CdIn2S4 [Fd-3m] | Meep, on r2SCAN with the gap of HSE06 | metalens zone efficiency at 633 nm 67 %